Calculated properties

Q: What does r²SCAN give for CuPd<sub>7</sub>S<sub>8</sub> in No. 10?
A: The bulk modulus B<sub>0</sub> is 122 GPa.

Task: estimate the r2SCAN+rVV10 result for SbAs in No. 166.
Answer: bulk modulus B<sub>0</sub> 44 GPa

Task: estimate the r²SCAN result for Sc<sub>4</sub>COS<sub>2</sub> in No. 10.
Answer: bulk modulus B<sub>0</sub> 133 GPa

Task: estimate the r²SCAN result for Ti<sub>2</sub>AlC in No. 129.
Answer: bulk modulus B<sub>0</sub> 150 GPa
Measurements on Ti2AlC (P63/mmc) find a bulk modulus of 139.6 GPa (polycrystal, 298 K, resonant ultrasound spectroscopy).